DFT results

rocksalt magnesia, magnesium–oxygen divacancy
functional: HSE06
remark: shallow levels aren't counted
maximum stable charge: 1 e
lowest stable charge state q<sub>min</sub>: -2 e